According to r2SCAN with HSE06 band edges, germanium on the silicon site in monoclinic GeO6Si2 (C2/c) (in the growth that favours it most) (remark: further charges may be stable) has a formation energy at the VBM for charge state 0 of 0.43 eV.

According to r²SCAN, a neutral manganese monovacancy (site 2 of 2) in orthorhombic Mn3Rb2Se4 (Ibam) (36-atom cell) (remark: not the ground state) has a net magnetic moment of the simulation cell (spin only) of 53 Bohr magnetons and a maximum local spin moment of 4.429 Bohr magnetons.

According to r²SCAN, Ni6InTe2 (I4mm) has an In-site Vzz of -1.63 ×10²¹ V/m², an indium electric field gradient (EFG) asymmetry parameter of 0.00, a magnitude of CQ(In) of 30.5 MHz and a max. NQR freq. (In) of 5.09 MHz.

At the r²SCAN level, AgTe2F9 (P-1) shows an electron occupation of the 2p subshell per fluorine atom of 5.6 and a mean energy of the filled fluorine 2p states measured from the valence band edge of -3.98 eV.

At the HSE level, RbKCuF6 (P312) shows a calculated energy gap of 2.1 eV.

According to r²SCAN, tetragonal CaGa4Sc3 (P4/mmm) has an unscreened intraband plasma energy of 4.20 eV, a minimum unscreened plasma energy over polarizations of 4.13 eV, a lowest plasmon energy ħω_pl of 13.84 eV, a fraction of incident sunlight absorbed by an opaque specimen of 43 %, a visible light transmission (VLT) through a 10 nm film of 18 % and a spectral width of the hyperbolic regime of 0.00 eV.

According to r2SCAN+rVV10, monoclinic Cs3PaSe3 (C2/m) has an unsigned on-site spin magnetic moment (Pa, w/ SOC) of 0.52 Bohr magnetons and a net μ_spin (SOC) of 0.98 μB per formula unit.

According to r²SCAN, largely disordered AlY deposited on a-Al2O3, interfacial oxygen 7 nm⁻² (remark: a learned potential made the glass; this method failed its lab check) has an effective work function of 3.049 eV.